Computed values

Nd3MnBi5 [P63/mcm] | r2SCAN+rVV10 | volume of the conventional unit cell: 516.1 Å³ | number of atoms in the cell: 18
Hf₆Fe₅Ga [Immm] | DFT (r2SCAN) | volume of the conventional unit cell: 385.9 Å³ | number of formula units Z: 2